With SevenNet-l3i5+D3(BJ) (machine-learned potential), we obtain for F6 N1 O2 P1 (space group C2/m) (remark: doubtful: it relaxed to a cell whose proportions differ from the given one's by over 8%) a unit cell volume of 244.4 Å³ and a number of atoms in the cell of 20.

Calculations on Cu1 Fe1 Mn4 S8 (space group F-43m) with MACE-MPA-0 (machine-learned potential) yield a unit cell volume of 906.9 Å³, a number of formula units Z of 4 and a volume per atom of 16.19 Å³.

With DFT (PBEsol), we obtain for Al1 Ga3 N4 (space group Pm) a unit cell volume of 89.25 Å³ and a number of atoms in the cell of 8.

With DFT (PBEsol), we obtain for Au3 Cu2 (space group P-3m1) a unit cell volume of 79.79 Å³ and a number of atoms in the cell of 5.

Calculations on Ge2 Nb1 (space group Fddd) with PET-OMAD-S (machine-learned potential) yield a unit cell volume (Z = 8) of 381.3 Å³.

Calculations on Mn1 Mo1 N1 (space group F222) with PET-OMat-S (machine-learned potential) yield a unit cell volume of 262.1 Å³, a number of formula units Z of 8 and a volume per atom of 10.92 Å³.

With hybrid DFT (HSE06), we obtain for L12 Ag$_3$Mg a unit cell volume of 71.60 Å³ and a number of formula units Z of 1.

With r²SCAN+rVV10, we obtain for Sr2TeSe (space group R3m) a unit cell volume (hexagonal axes) of 406.4 Å³, a number of formula units Z of 3 and a volume per atom of 33.87 Å³.